Simulation summary

BaReN3 (Pbcm) was studied in PBE, where its magnetic moment equals 0.00 μB per formula unit.
Within r2SCAN, GeRuO4 (No. 18) is found to have a net moment of 0.00 μB/formula unit.
MnGaSn (No. 107) was studied in PBEsol (remark: not the ground state), where its net magnetic moment per formula unit equals 1.51 μB.
Within r2SCAN+rVV10, Cs2AgTaS4 (No. 2) is found to have a net magnetic moment of 0.00 μB/formula unit.
Within LDA, Ru4CoNiAl6 (Cmmm) is found to have a net moment of 0.24 μB/formula unit.
Within r2SCAN, WMoO4 (No. 2) is found to have a total spin moment per formula unit of 0.00 μB.
Within HSE06, MnRh2 (C2/m) (remark: not the ground state) is found to have a total magnetic moment of 4.07 μB/formula unit.
UBi2 (No. 129) was studied in LDA (remark: not the ground state), where its net moment equals 1.94 μB/formula unit.
Hf5TaTe2S (Amm2) was studied in PBE, where its magnetic moment per formula unit equals 0.00 μB.
La5Mg (No. 123) was studied in r2SCAN, where its total magnetic moment equals 0.00 μB per formula unit.
W2Co2NiSi (No. 63) was studied in r2SCAN, where its total spin moment per formula unit equals 2.97 μB.
Within r2SCAN, Fe3Co2Pt (P-3m1) (remark: another spin order may be lower) is found to have a magnetic moment per formula unit of 13.62 μB.
Within r2SCAN+rVV10, Mg2In3Te4 (No. 164) is found to have a magnetic moment of 0.00 μB per formula unit.
Within r2SCAN, Cu3VTe3Se (No. 160) is found to have a net magnetic moment of 0.00 μB per formula unit.
TaVO5 (No. 62) was studied in r2SCAN+U, where its net moment per formula unit equals 0.00 μB.
Within r2SCAN+rVV10, AlGeBi (No. 109) is found to have a net magnetic moment of 0.00 μB/formula unit.
Within PBEsol, Co2PtNi (No. 65) (remark: another spin order may be lower) is found to have a magnetic moment per formula unit of 4.43 μB.
Fe3Br5F2 (P2/m) was studied in r2SCAN+U, where its magnetic moment per formula unit equals 0.00 μB.
Within r2SCAN, HgNi2S3 (No. 164) is found to have a total spin moment of 0.00 μB per formula unit.
Within OFR2, Ba2HoSbO6 (Fm-3m) (remark: not the ground state) is found to have a total spin moment of 4.0 μB per formula unit.
Ta7HgTeSe (No. 129) was studied in r2SCAN+rVV10, where its total magnetic moment per formula unit equals 0.00 μB.
Fe3NiP2 (Pmn21) was studied in PBE, where its magnetic moment equals 3.93 μB/formula unit.
Rh2SiSe5 (No. 10) was studied in r2SCAN, where its total spin moment equals 0.00 μB/formula unit.
Zn2GaAl (No. 160) was studied in r2SCAN+rVV10, where its net moment equals 0.00 μB/formula unit.